Simulation summary

crystal, symmetry, functional, result
V-Ru-Zn compound VRu2Zn, "Fm-3m, cubic", r2SCAN, formation energy relative to the convex hull 20 meV per atom; cohesive energy (E_coh) 4.97 eV atom⁻¹; electronic DOS g(E_F) 0.84 per eV per atom; unrenormalised electronic heat capacity coefficient 7.88 mJ/(mol K²); theoretical density 9.98 g/cm3
BaNiRuAs2, I-4m2, r2SCAN, formation energy relative to the convex hull 38 meV per atom; cohesive energy (E_coh) 4.49 eV atom⁻¹; electronic DOS g(E_F) 0.71 per eV per atom; unrenormalised electronic heat capacity coefficient 8.35 mJ/(mol K²); theoretical density 7.17 g/cm3
Sr-Au-Ga compound Sr3Au2Ga3, "Cmcm, orthorhombic", r2SCAN, formation energy relative to the convex hull 64 meV per atom; cohesive energy (E_coh) 3.23 eV atom⁻¹; electronic DOS g(E_F) 0.73 per eV per atom; unrenormalised electronic heat capacity coefficient 13.84 mJ/(mol K²); theoretical density 6.67 g/cm3; formation enthalpy with spin-orbit coupling -0.652 eV atom⁻¹
TbAsS, "Pnma, orthorhombic", r2SCAN, formation energy relative to the convex hull 0.0 meV per atom; electronic DOS g(E_F) 0.005 per eV per atom; unrenormalised electronic heat capacity coefficient 0.036 mJ/(mol K²); theoretical density 7.03 g/cm3
Bi5Se5S2, C2/m, r2SCAN+rVV10, formation energy relative to the convex hull 62 meV per atom; cohesive energy (E_coh) 3.07 eV atom⁻¹; electronic DOS g(E_F) 0.30 per eV per atom; unrenormalised electronic heat capacity coefficient 8.5 mJ/(mol K²); theoretical density 7.44 g/cm3; formation enthalpy with spin-orbit coupling -0.288 eV atom⁻¹
Pd3CuAl2, P4/mmm, r2SCAN, formation energy relative to the convex hull 30 meV per atom; cohesive energy (E_coh) 4.60 eV atom⁻¹; electronic DOS g(E_F) 0.35 per eV per atom; unrenormalised electronic heat capacity coefficient 4.92 mJ/(mol K²); theoretical density 8.75 g/cm3
Ce-Ni-Al compound CeNi2Al3, "P6/mmm, hexagonal", r2SCAN, formation energy relative to the convex hull 13 meV per atom; cohesive energy (E_coh) 4.62 eV atom⁻¹; electronic DOS g(E_F) 0.66 per eV per atom; unrenormalised electronic heat capacity coefficient 9.30 mJ/(mol K²); theoretical density 5.82 g/cm3
Ca3Hf2TaN6, C2/m, r2SCAN, formation energy relative to the convex hull 0.0 meV per atom; cohesive energy (E_coh) 6.34 eV atom⁻¹; electronic DOS g(E_F) 0.15 per eV per atom; unrenormalised electronic heat capacity coefficient 4.1 mJ/(mol K²); theoretical density 8.14 g/cm3; formation enthalpy with spin-orbit coupling -1.694 eV atom⁻¹
Y-Co-Zn compound Y10CoZn3, "P6_3/mmc, hexagonal", r2SCAN, formation energy relative to the convex hull 12 meV per atom; cohesive energy (E_coh) 3.78 eV atom⁻¹; electronic DOS g(E_F) 0.72 per eV per atom; unrenormalised electronic heat capacity coefficient 23.7 mJ/(mol K²); theoretical density 5.13 g/cm3
Zr-Pd-Zn compound Zr2PdZn3, "Fmmm, orthorhombic", r2SCAN, formation energy relative to the convex hull 44 meV per atom; cohesive energy (E_coh) 3.76 eV atom⁻¹; electronic DOS g(E_F) 0.51 per eV per atom; unrenormalised electronic heat capacity coefficient 7.26 mJ/(mol K²); theoretical density 8.05 g/cm3
V-Rh-Pt compound V5Rh4Pt, "P4/mmm, tetragonal", r2SCAN, formation energy relative to the convex hull 43 meV per atom; cohesive energy (E_coh) 5.53 eV atom⁻¹; electronic DOS g(E_F) 0.90 per eV per atom; unrenormalised electronic heat capacity coefficient 21.3 mJ/(mol K²); theoretical density 10.53 g/cm3; formation enthalpy with spin-orbit coupling -0.444 eV atom⁻¹
Ba-Y-Rh compound BaYRh4, "F-43m, cubic", r2SCAN, formation energy relative to the convex hull 79 meV per atom; cohesive energy (E_coh) 5.05 eV atom⁻¹; electronic DOS g(E_F) 0.71 per eV per atom; unrenormalised electronic heat capacity coefficient 10.02 mJ/(mol K²); theoretical density 9.41 g/cm3
Ta-W-Be compound Ta2WBe2, "P4/mbm, tetragonal", r2SCAN, formation energy relative to the convex hull 0.0 meV per atom; cohesive energy (E_coh) 6.57 eV atom⁻¹; electronic DOS g(E_F) 0.40 per eV per atom; unrenormalised electronic heat capacity coefficient 4.70 mJ/(mol K²); theoretical density 13.91 g/cm3; formation enthalpy with spin-orbit coupling -0.271 eV atom⁻¹
Rh5Ge2Si, "Pbam, orthorhombic", r2SCAN, formation energy relative to the convex hull 19 meV per atom; cohesive energy (E_coh) 5.54 eV atom⁻¹; electronic DOS g(E_F) 0.58 per eV per atom; unrenormalised electronic heat capacity coefficient 10.96 mJ/(mol K²); theoretical density 10.34 g/cm3
Sr3Al4Si2 (strontium aluminum silicide), "C2/m, monoclinic", r2SCAN, formation energy relative to the convex hull 8 meV per atom; cohesive energy (E_coh) 3.64 eV atom⁻¹; electronic DOS g(E_F) 0.32 per eV per atom; unrenormalised electronic heat capacity coefficient 6.75 mJ/(mol K²); theoretical density 3.02 g/cm3
VCr2PtN (vanadium chromium platinum nitride), "P4/mmm, tetragonal", r2SCAN, formation energy relative to the convex hull 81 meV per atom; cohesive energy (E_coh) 5.07 eV atom⁻¹; electronic DOS g(E_F) 0.56 per eV per atom; unrenormalised electronic heat capacity coefficient 6.60 mJ/(mol K²); theoretical density 10.03 g/cm3; formation enthalpy with spin-orbit coupling -0.650 eV atom⁻¹